[r²SCAN] lead manganese fluoride (Pb₂MnF₁₁) (Ibam, no. 72): mean Mn spin moment together with the spin it induces in its surroundings = 4 μB
[r²SCAN] Au7Bi2 (R-3m): imaginary part of the interband dielectric function at 3 eV = 13, imaginary part of the interband dielectric function at 5 eV = 6.0
[r2SCAN+rVV10] melt-quenched amorphous (HfO₂)₀.₆₃₇(SiO₂)₀.₂₆₄(La₂O₃)₀.₀₉₉ (remark: a learned potential made the glass): density = 7.173 g/cm3, modulus of elasticity = 113.281 GPa, mean coordination of the cations = 5.912, average nearest-neighbor bond length = 2.120 angstrom, formation energy E_f = -3.565 eV atom⁻¹
[r2SCAN + spin-orbit coupling] β-K2Te2 (P63/mmc), electrons (remark: The undoped crystal's own electrons and holes change the coefficient by 10 μV/K or more up to 10¹⁸ per cm³ at 900 K, and the second set's often at heavier doping and lower temperature too. Those values hang on the gap, and on giving electrons and holes the same relaxation time. r2SCAN usually makes a gap too narrow. HSE06 gives these bands a gap of 1.19 eV): thermoelectric power at room temperature and a carrier density of 1e+18 cm⁻³ = -388 μV/K, thermoelectric power at room temperature and a carrier density of 1e+19 cm⁻³ = -201 μV/K, thermoelectric power at room temperature and a carrier density of 1e+20 cm⁻³ = -70 μV/K
[r2SCAN shifted to the HSE06 gap + spin-orbit coupling] BiSnBS4 (P21): calculated absorption onset energy minus bandgap = 0.18 eV, lowest photon energy with direct absorption coefficient α_dir ≥ 10 μm⁻¹ = 2.52 eV, α_direct at λ = 589 nm = 1.5 per μm, ideal solar cell efficiency for a 0.5 μm thick absorber with direct absorption only = 20.4 %
[optPBE-vdW] TcBr3 (Pmmn), W substituting for Tc, 12.5% W: N(E) within ~0.4 eV of EF = 0.901 states/eV per atom
[r²SCAN] Mg-In-Ga compound Mg₃InGa₃ (C2/m, no. 12): L* value = 88, a* coordinate in CIELAB color space = -1, b* value = -2, chroma C* = 2
[r2SCAN+rVV10] barium erbium antimonide (Ba₃ErSb₃) (C2/c, no. 15): V/N = 38.2 Å^3/atom